## orthorhombic BiEuO9W2 (Pnma)
B3LYP results
magnetic moment: 6.00 μB per formula unit

## Cs2KMoBr6 (Fm-3m)
HSE results
remark: other calculations of this phase find no net moment
total spin moment: 3.0 μB per formula unit

## monoclinic Fe8MnPt3 (P2/m)
OFR2 results
remark: not the ground state
total magnetic moment: 25.87 μB/formula unit

## Ba2NiWO6 (Fm-3m)
vdW-DF3-opt2 results
remark: in its own antiferromagnetic order
net moment per formula unit: 0.00 μB

## chalcopyrite AlCuTe2
GGA-PBEsol results
magnetic moment: 0.00 μB/formula unit

## Co2IBr5 (P41212)
r2SCAN+rVV10 results
total magnetic moment per formula unit: 0.00 μB

## monoclinic Ba2CaCuF14Sb2 (C2/c)
r2SCAN+U results
magnetic moment per formula unit: 1.0 μB

## hexagonal Ag3Li (P6_3/mmc)
r²SCAN results
total spin moment: 0.00 μB per formula unit

## monoclinic Ni2STe (C2/m)
r2SCAN+rVV10 results
magnetic moment: 0.00 μB/formula unit

## RbIrS2 (R-3m)
r²SCAN results
net magnetisation: 0.00 μB per formula unit

## beta-HO2Sc
r2SCAN0 results
net moment: 0.00 μB/formula unit

## monoclinic Nb2O3 (C2/c)
r2SCANh results
magnetic moment per formula unit: 0.00 μB

## hexagonal F3HgTl (P6_3mc)
HSE results
net moment: 0.00 μB/formula unit

## orthorhombic F2NaO2P (Pnma)
PBE0 results
total magnetic moment: 0.00 μB per formula unit

## trigonal N21Pb2Ti12W6 (P-3)
r²SCAN results
magnetic moment: 0.00 μB per formula unit

## orthorhombic Co2Si (Pnma)
LAK results
remark: in its own antiferromagnetic order
net magnetisation: 0.00 μB per formula unit

## tetragonal O3PbV (P4mm)
HSE results
total magnetic moment per formula unit: 0.00 μB

## tetragonal Fe2Mn2Ni3Pd (P4/mmm)
r²SCAN results
remark: another spin order may be lower
magnetic moment per formula unit: 16.38 μB

## LaAcFeN3 (P21/m)
r²SCAN results
net moment per formula unit: 0.00 μB

## monoclinic Br8KPuSr2 (P2/m)
r2SCAN+rVV10 results
total spin moment: 5.00 μB per formula unit

## tetragonal Ge2NbSc2Ti (P-4m2)
r²SCAN results
net magnetisation: 0.51 μB per formula unit

## beta-FeB (Pnma)
OFR2 results
net moment per formula unit: 1.43 μB

## orthorhombic InLiTe2 (I222)
r2SCAN+rVV10 results
total spin moment per formula unit: 0.00 μB

## orthorhombic Pd31Se6 (Cmm2)
r2SCAN+rVV10 results
remark: the magnetic order is undecided
total spin moment per formula unit: 2.86 μB

## tetragonal Ga3MnRu2 (P4/mmm)
r²SCAN results
net moment: 0.00 μB/formula unit

## rhombohedral C2CrLiO6 (R-3)
r2SCAN+U results
remark: the magnetic order is undecided
magnetic moment: 3.0 μB/formula unit

## monoclinic CoCsO2 (C2/c)
r2SCAN+U+rVV10 results
total magnetic moment: 0.00 μB/formula unit

## monoclinic FeLiNi3O5 (Cm)
r2SCAN+U results
net magnetic moment per f.u.: 0.00 Bohr magnetons

## orthorhombic AlS6Y3 (Cmc2_1)
r²SCAN results
magnetic moment per formula unit: 0.00 μB

## Mn2RuGa (P4/mmm)
LDA results
total magnetic moment per formula unit: 0.00 μB

## rhombohedral CeCr4Se8 (R-3m)
r²SCAN results
total magnetic moment: 12.00 μB per formula unit

## tetragonal Co5Ni3 (I-4m2)
r2SCAN-L results
magnetic moment: 10.37 μB/formula unit